Simulation summary

rhombohedral TeSe2 (R-3m) was studied in r2SCAN+rVV10 (remark: has imaginary modes), where its lowest phonon frequency ω_min (imaginary shown as negative) equals -33 cm⁻¹.
Within DFT-HSE06, nitrogen on the boron site neighboring aluminum substituting for boron in h-BN (remark: some electrons of Al_B–N_B(-2) may be the host's own; the host may rearrange around Al_B–N_B(-2); shallow levels aren't counted) is found to have a lowest stable q of -2 e.
In2AlP2As (Cm) (at 1.5 GPa) was studied in SevenNet-0+D3(BJ) (machine-learned potential), where its average volume per atom equals 23.9 Å3/atom.
monoclinic C15H15FN2OS (Cc) was studied in r2SCAN+rVV10, where its mean C Bader volume equals 9.3 Å³, its mean H Bader volume equals 5.9 Å³, its mean O Bader volume equals 15.6 Å³, its mean N Bader volume equals 15.0 Å³, its mean S Bader volume equals 26.0 Å³ and its mean F Bader volume equals 15.2 Å³.
Ba2HoUO6 (I4/m) was studied in r2SCAN+U, where its heat of formation equals -3.62 eV/atom.
Measurements on SiO2 (alpha quartz, P3121) find a formation enthalpy of -910.94 kJ/mol. orthorhombic SiO2 (C222_1) was studied in DFT-r2SCAN, where its heat of formation equals -3.01 eV/atom.
Within r2SCAN+rVV10 shifted to the HSE06 gap, orthorhombic NbMoS4 (Cmm2) is found to have an a-axis refractive index at 589 nm of 3.40, a refractive index nb at 589 nm of 2.43 and a RI at 589 nm (along c) of 3.20.
Sc4MgZnAl2 (R-3m) was studied in DFT-r2SCAN, where its shear modulus equals 49.8 GPa, its modulus of elasticity in tension equals 122 GPa, its Poisson coefficient equals 0.23, its D_calc equals 3.38 g cm⁻³, its bulk modulus B equals 74.4 GPa and its universal anisotropic index equals 2.2.
cubic NaYbF3 (Pm-3m) was studied in r2SCAN+rVV10 (remark: 4f levels left out), where its calculated band gap equals 5.77 eV.
La4Ni2Au5 (P2/m) was studied in DFT-r2SCAN, where its PDOS(EF) of lanthanum 5d orbitals per eV per atom of La equals 1.03, its PDOS(EF) of lanthanum 4f orbitals per eV per atom of La equals 0.11, its PDOS(EF) of nickel 3d orbitals per eV per atom of Ni equals 0.50 and its PDOS(EF) of gold 5d orbitals per eV per atom of Au equals 0.065.
Within r2SCAN+rVV10, orthorhombic La5Zn2O2 (Ima2) is found to have a bulk modulus B of 59 GPa.
monoclinic Mn3FeAsP3 (Pm) was studied in DFT-r2SCAN, where its elastic constant C44 equals 93.5 GPa, its elastic constant C55 equals 127 GPa, its elastic constant C66 equals 130 GPa, its elastic constant C15 equals -13.9 GPa, its elastic constant C25 equals 6.4 GPa and its elastic constant C35 equals 15.7 GPa.